We ran r2SCAN meta-GGA on BaNi2SbAs (I4mm) and found that its volume is 21.9 Å³ per atom.